Calculated properties

CsNa2BSeS2 (Pmmn)
functional: r2SCAN+rVV10
hole effective mass along a: 0.74 m_0
hole mass parallel to the c-axis: 1.3 m_0
hole mass along the b-axis: 34 m_0

SrY2F8 (C2)
functional: DFT-r2SCAN
hole eff. mass (25° from [101]): 1.6 m_0
hole mass along the b-axis: 15 m_0

CrGeS<sub>3</sub> (R-3, rhombohedral)
functional: r2SCAN+rVV10
in-plane (ab) hole effective mass: 8.3 m_0
hole mass parallel to the c-axis: 6.3 m_0

Ca2FeN2 (C2/m)
functional: DFT-r2SCAN
hole effective mass along a: 1.0 m_0
hole mass along the b-axis: 3.2 m_0
m<sub>h</sub>* (⊥ ab plane): 48 m_0

NdHoGeCl<sub>2</sub> (P3m1, trigonal)
functional: r2SCAN+rVV10
in-plane (ab) hole effective mass: 0.70 m_0
hole mass parallel to the c-axis: 12 m_0

C6H14ClGdN10O7 (P-1)
functional: r2SCAN+rVV10
hole mass 14° off the c-axis: 11 m_0
hole effective mass along a: 23 m_0

ScVIr2Sb2 (Pmn21)
functional: DFT-r2SCAN
hole effective mass along a: 0.42 m_0
hole mass parallel to the c-axis: 0.92 m_0

LiAcAsH (P4/nmm)
functional: DFT-r2SCAN
in-plane (ab) hole effective mass: 1.6 m_0
hole mass parallel to the c-axis: 0.21 m_0

RbLa<sub>2</sub>Ti<sub>2</sub>TaO<sub>10</sub> (P4mm, tetragonal)
functional: DFT-r2SCAN
in-plane (ab) hole effective mass: 2.6 m_0
hole mass parallel to the c-axis: 15 m_0

Ca<sub>3</sub>PbS<sub>4</sub> (Pmmm, orthorhombic)
functional: DFT-r2SCAN
hole mass along the b-axis: 0.19 m_0
hole mass parallel to the c-axis: 0.68 m_0
hole effective mass along a: 1.1 m_0

Li<sub>2</sub>YNpTe<sub>4</sub> (P2/m, monoclinic)
functional: r2SCAN+rVV10
hole mass along the b-axis: 0.22 m_0
hole mass parallel to the c-axis: 3.9 m_0

Bi<sub>2</sub>SnS<sub>4</sub> (R-3m, rhombohedral)
functional: r2SCAN+rVV10
in-plane (ab) hole effective mass: 0.71 m_0
hole mass parallel to the c-axis: 0.40 m_0

TlPaI<sub>6</sub> (C2/m, monoclinic)
functional: r2SCAN+rVV10
[101] hole mass: 0.57 m_0
hole mass along the b-axis: 1.9 m_0
hole eff. mass (3° from [10−1]): 2.1 m_0

K<sub>3</sub>AmO<sub>4</sub> (P2/c, monoclinic)
functional: DFT-r2SCAN
effective mass of holes at 8° to the ab-plane normal: 4.0 m_0
hole effective mass at 8° from the a axis: 9.7 m_0
hole mass along the b-axis: 12 m_0

Sr<sub>5</sub>OSe<sub>4</sub> (I4, tetragonal)
functional: r2SCAN+rVV10
in-plane (ab) hole effective mass: 0.72 m_0
hole mass parallel to the c-axis: 2.5 m_0

Cs<sub>3</sub>InP<sub>2</sub> (P-1, triclinic)
functional: r2SCAN+rVV10
hole effective mass at 10° from the a axis: 0.96 m_0
effective hole mass at 13 degrees from the direction perpendicular to the a–c plane: 7.8 m_0

ZnCr<sub>2</sub>(PO<sub>4</sub>)<sub>2</sub> (C2/c, monoclinic)
functional: r2SCAN+U
hole mass along the b-axis: 6.6 m_0

CaCd(OH)<sub>2</sub>Cl<sub>2</sub> (P3m1, trigonal)
functional: r2SCAN+rVV10
in-plane (ab) hole effective mass: 2.5 m_0
hole mass parallel to the c-axis: 8.2 m_0

C14H9CuNO5 (P21)
functional: r2SCAN+rVV10
hole mass along the b-axis: 26 m_0

Li2DyErS4 (P2/m)
functional: DFT-r2SCAN
hole effective mass along a*: 0.45 m_0
hole mass along the b-axis: 2.2 m_0
hole mass parallel to the c-axis: 2.2 m_0

K2Zn3SnP4 (Cm)
functional: DFT-r2SCAN
hole mass along the b-axis: 0.19 m_0
hole mass 6° off the c-axis: 0.77 m_0
hole effective mass at 6° from the a* axis: 4.3 m_0

LaSbO<sub>4</sub> (I4<sub>1</sub>/a, tetragonal)
functional: DFT-r2SCAN
in-plane (ab) hole effective mass: 6.7 m_0
hole mass parallel to the c-axis: 12 m_0

Rb<sub>2</sub>MnGeI<sub>6</sub> (P1, triclinic)
functional: r2SCAN+U+rVV10
hole effective mass at 17° from the a axis: 1.7 m_0
hole mass 12° off the c-axis: 4.6 m_0
effective hole mass at 12 degrees from the direction perpendicular to the a–c plane: 24 m_0

In2PoSe2 (I41md)
functional: r2SCAN+rVV10
in-plane (ab) hole effective mass: 2.2 m_0
hole mass parallel to the c-axis: 1.7 m_0